## TiN(100) deposited on Ca4Bi2O(001)
r²SCAN+rVV10 results
shortest distance across: 2.48 Å
interface dipole: -0.186 eV

## TaTe4(100) deposited on cubic C(111)
r²SCAN+rVV10 results
shortest distance across: 2.20 Å

## Cu(110) deposited on InGaAs2(100) [zincblende (110)]
r²SCAN+rVV10 results
shortest distance across: 2.31 Å
interface dipole: 0.03 eV

## Im-3m Nb(100) on Pbca HfO2(010)
r²SCAN+rVV10 results
shortest distance across: 2.10 Å
interface dipole: -0.08 eV